Simulation summary

compound & space group & theory & result \\
\hline
La6GeP2Se3 & C2/m & r2SCAN+rVV10 & elastic stiffness C46 -10.0 GPa \\
Ba6SrZr(BO3)6 & R-3 & DFT (r2SCAN) & elastic stiffness C11 104 GPa; elastic stiffness C12 37.7 GPa; elastic stiffness C13 53.1 GPa; elastic stiffness C33 146 GPa; elastic stiffness C44 36.3 GPa; elastic stiffness C14 -2.1 GPa \\
monoclinic Er2S3 & #11 & DFT (r2SCAN) & elastic stiffness C44 35.8 GPa; elastic stiffness C55 40.8 GPa; elastic stiffness C66 20.2 GPa; elastic stiffness C15 -0.1 GPa; elastic stiffness C25 -1.0 GPa; elastic stiffness C35 -7.7 GPa \\
orthorhombic FeGaO3 & - & r2SCAN+U & elastic stiffness C44 77.8 GPa; elastic stiffness C55 62.5 GPa; elastic stiffness C66 93.0 GPa \\